First-principles data

Crystal, Symmetry, Method, Result
rhombohedral YSc₂InN₄, No. 160, r2SCAN, volume of the conventional unit cell (hexagonal axes) 301.3 Å³; number of atoms in the cell 24
rhombohedral ordered Cs₀.₂₅Rb₀.₇₅GdO₂, No. 166, r2SCAN, "volume of the conventional unit cell (hexagonal axes, 48 atoms) 868.9 Å³; volume per atom 18.10 Å³"
L10 AuPd, P4/mmm, EAM (force field), volume of the conventional unit cell 31.66 Å³; number of atoms in the cell 2
hexagonal La₅Ge₃, No. 193, r2SCAN+rVV10, volume of the conventional unit cell (16 atoms) 483.5 Å³
tetragonal ordered Cd₀.₀₆₂₅Zn₀.₉₃₇₅BeTe₂, No. 119, HSEsol, volume of the conventional unit cell (128 atoms) 3200 Å³
orthorhombic cadmium(II) sulfide (CdS), No. 44, r2SCAN+rVV10, volume of the conventional unit cell 2088 Å³; number of formula units Z 38; volume per atom 27.47 Å³
orthorhombic Ta₂Ni₃Rh₃, No. 47, r2SCAN, volume of the conventional unit cell (8 atoms) 106.3 Å³
cubic ScHfIrCu, No. 216, PET-OMat-S (machine-learned potential), volume of the conventional unit cell 274.4 Å³; number of formula units Z 4; volume per atom 17.15 Å³
orthorhombic VPdNi, No. 44, PBE, volume of the conventional unit cell 78.21 Å³; number of formula units Z 2
orthorhombic ScWSiGe, No. 26, PBEsol, volume of the conventional unit cell 126.9 Å³; number of atoms in the cell 8
Co2Si, Pnma, MS2, volume of the conventional unit cell 125.0 Å³; number of formula units Z 4
HfNb4MoSn2, P-4m2, r2SCAN, volume of the conventional unit cell 149.5 Å³; number of formula units Z 1
Cs2HgSb4S8, P-1, r2SCAN+rVV10, volume of the conventional unit cell 915.0 Å³; number of atoms in the cell 30
tetragonal TiTa, No. 129, SevenNet-l3i5 (machine-learned potential), volume of the conventional unit cell 70.85 Å³; number of atoms in the cell 4
orthorhombic TiMo, No. 67, PET-MAD-S 1.6 (machine-learned potential), volume of the conventional unit cell (8 atoms) 130.0 Å³
tetragonal Ni₄Pt₅, No. 139, r2SCAN, volume of the conventional unit cell 242.1 Å³; number of formula units Z 2; volume per atom 13.45 Å³
trigonal Ta₃Fe₃BiSb₂, No. 156, r2SCAN, volume of the conventional unit cell 158.4 Å³; number of formula units Z 1
tetragonal potassium scandium tetrafluoride (KScF₄), No. 119, LDA, volume of the conventional unit cell 179.5 Å³; number of formula units Z 2
tetragonal YScS₂, No. 123, PBEsol, volume of the conventional unit cell (Z = 1) 75.40 Å³
trigonal PdPtSbPb, No. 156, PBE, volume of the conventional unit cell 89.98 Å³; number of atoms in the cell 4
WC-type molybdenum mononitride, -, PBE, volume of the conventional unit cell 20.37 Å³; number of atoms in the cell 2
hexagonal Rb₂CdZnBi₂, No. 187, PET-MAD-S 1.6+D3(BJ) (machine-learned potential), volume of the conventional unit cell 217.8 Å³; number of formula units Z 1
orthorhombic Ca₂AuBi, No. 71, vdW-DF3-opt2, volume of the conventional unit cell 212.2 Å³; number of formula units Z 2
monoclinic V₂OF₈, No. 9, r2SCAN+U+rVV10, volume of the conventional unit cell (44 atoms) 531.5 Å³; volume per atom 12.08 Å³